r²SCAN predicts that monoclinic AuRhMg₄ (C2/m) has a number of electrons in occupied 4d states per Rh atom of 9.0, a centroid of the occupied Rh 4d PDOS (EF = 0) of -2.16 eV, a number of electrons in occupied 5d states per Au atom of 9.8 and a centroid of the occupied Au 5d PDOS (EF = 0) of -5.21 eV.
r²SCAN gives orthorhombic MnMoB₃ (Cmcm) a Fermi-level DOS projected onto Mo 4d orbitals (per eV per Mo atom) of 0.66, a Fermi-level DOS projected onto Mn 3d orbitals (per eV per Mn atom) of 0.58 and a Fermi-level DOS projected onto B 2p orbitals (per eV per B atom) of 0.095.
perturbation theory (r2SCAN) predicts that MgTe9 (C2) (temperature: 600, bands: hse06, carriers: holes, doping: 19) has an ε_inf specified in the AMSET settings of 23.3.
r2SCAN+rVV10 gives C4H14N16O2 (P-1) a ΔEf of -0.09 eV per atom.
r²SCAN gives orthorhombic Zr₂S (Pnnm) (temperature: 300 K) a median heat-carrier speed in the most thermally conductive direction of 2.5 km s⁻¹ and a τ_median of heat carriers along the axis of largest κ of 15 ps.
dielectric-dependent PBE0 gives amorphous AlInO3 on GaN (remark: a learned potential made the glass) a calculated Eg,ins of 4.25 eV.
r²SCAN gives the (101̄4) surface of rhombohedral BiInB₂O₆ (R3̄) a surface energy σ of 0.60 J m⁻².
PET-OMAD-S (machine-learned potential) gives orthorhombic Cu₄LaSrSi₄ (Cmmm) an atomic volume of 16.6 Å^3/atom.